Calculated properties

DD-RSH-CAM gives Zn on Te's site in MgZnTe2 [I-42d] a transition level above valence band (+2/+1) of 1.48 eV, a transition level below conduction band (+2/+1) of 1.87 eV, a transition level above valence band (+1/0) of 1.60 eV, a transition level below conduction band (+1/0) of 1.76 eV, a transition level above valence band (0/-1) of 2.37 eV and a transition level below conduction band (0/-1) of 0.98 eV.

r²SCAN predicts that Ra3PaO6 [No. 148] has a field gradient Vzz (Ra) of -11.9 ×10²¹ V/m² and a field gradient's asymmetry (Ra) of 0.96.

r2SCAN with spin–orbit coupling predicts that holes in BaScF5 [No. 15] (remark: The holes are so heavy that they may hop rather than move in bands, which the calculation assumes) has a highest power factor over relaxation time (300 K) of 7.2 ×10¹⁰ W/(m K² s), a highest power factor over relaxation time (600 K) of 7.9 ×10¹⁰ W/(m K² s) and a highest power factor over relaxation time (900 K) of 8.6 ×10¹⁰ W/(m K² s).

r2SCAN+rVV10 gives Sr2ZnO2IBr [No. 107] a nearest neighbours (Zn–O) of 2.05 Å, a nearest neighbours (Sr–O) of 2.59 Å, a nearest neighbours (Zn–Br) of 2.88 Å and a nearest neighbours (Zn–I) of 3.33 Å.

r²SCAN predicts that Yb2Cd(BO3)2 [No. 12] has a reflectance (450 nm) of 11 %, a reflectance (550 nm) of 8 %, a reflectance (633 nm) of 8 % and a reflectance (650 nm) of 8 %.

r²SCAN predicts that YScS3 [Pnma] has a mean Bader charge (Y) of 2.04 e, a mean Bader charge (Sc) of 1.87 e and a mean Bader charge (S) of -1.31 e.

PBEsol gives Ca4H6BrCl [C2/m] a mean electronic relative permittivity of 5.079 and a long-wavelength refractive index (mean over directions) of 2.254.

r2SCAN+rVV10 gives a rock-salt NdSb(100)/cubic PbTiO3(100) junction (remark: this method failed a lab check: work of separation) a work of separation of 0.860 J/m².

r2SCAN+rVV10 predicts that CsTaTeO6 [No. 149] has an electron effective mass of 0.65 electron masses.

HSE06 gives a pair made of hydrogen at an interstitial site and carbon on the nitrogen site in sinoite (disilicon dinitride oxide) (remark: C_N–H_i(-2) is lower with its parts further apart) a net spin moment (charge -2) of 0 μB.

revTPSS gives δ-Pd2Al3 (+2.25% shear deformation between [0001] and [11-20]) a density of states within about 0.2 eV of the Fermi level of 0.239 states/eV per atom.

Measurements on B2O3 (Cmc21) find a density of 3.11 g/cm³ (B2O3-II). Measurements on B2O3 (phase not stated) find a cohesive energy of 3145.7 kJ/mol (298.15 K, enthalpy of atomisation at 298 K). r²SCAN gives β-boron trioxide [No. 36] an energy above hull of 11 meV/atom, a cohesive energy of 6.71 eV/atom and a density of 3.10 g/cm³.